Simulation summary

Calculations on SrMn₃HfN₅ (P4/nmm) with r²SCAN yield a volume of the unit cell (Z = 2) of 286.2 Å³.

With HSE, we obtain for RhPdAs (P4/nmm) a volume of the conventional unit cell (6 atoms) of 91.99 Å³.

Calculations on Hg₂CdCl₄ (C2/m) with HSE06+D3 yield a cell volume V of 719.3 Å³ and a number of atoms in the cell of 28.

With GGA-PBE, we obtain for MnFe₂Co (Imm2) a unit cell volume (Z = 2) of 91.20 Å³.

Calculations on YAu₂Mg₂ (I4/mmm) with r²SCAN yield a cell volume (Z = 2) of 213.2 Å³.

Calculations on WS (P-6m2) with GGA-PBEsol yield a cell volume V of 28.21 Å³ and a number of atoms in the cell of 2.

Calculations on Sc₄ZrAg (P4/mmm) with r²SCAN yield a cell volume V of 137.9 Å³ and a number of atoms in the cell of 6.

Calculations on TaTi3Pt2Al6 (P3m1) with r²SCAN yield a conventional cell volume of 186.5 Å³, a number of formula units Z of 1 and a volume per atom of 15.54 Å³.

Calculations on Y(O₂)F (P4̄2₁m) with r2SCAN+rVV10 yield a conventional cell volume (Z = 2) of 90.80 Å³.

With r²SCAN, we obtain for Li₂PtH₃ (Immm) a cell volume (Z = 2) of 111.0 Å³.

With PBE+U, we obtain for Li₂FeMn₃O₈ (R3̄m) a volume of the unit cell (hexagonal axes) of 442.7 Å³, a number of formula units Z of 3 and a volume per atom of 10.54 Å³.

With r²SCAN, we obtain for Hf₃Zr₂NbN₆ (C2/m) a volume of the conventional unit cell (24 atoms) of 278.9 Å³ and a volume per atom of 11.62 Å³.